Calculated properties

Within r2SCAN with spin–orbit coupling, Ba2MgBi2 (Cmc21) (remark: The undoped crystal's own electrons and holes change the coefficient by 10 μV/K or more up to 10¹⁸ per cm³ at 600 K and up to 10¹⁹ at 900 K, and the second set's often at heavier doping and lower temperature too. Those values hang on the gap, and on giving electrons and holes the same relaxation time. r2SCAN usually makes a gap too narrow. HSE06 gives these bands a gap of 0.47 eV) is found to have an intrinsic carrier concentration n_i at T = 300 K of 6e+14 cm⁻³, an intrinsic carrier concentration n_i at T = 600 K of 2.5e+17 cm⁻³ and an intrinsic carrier concentration n_i at T = 900 K of 2.7e+18 cm⁻³.
MnInAlTe4 (I-4) (300 K) was studied in r2SCAN+rVV10, where its a-axis lattice thermal conductivity equals 3.1 W m-1 K-1, its lattice thermal conductivity κ_l in the b direction equals 3.1 W m-1 K-1 and its phonon thermal conductivity parallel to c equals 4.4 W m-1 K-1.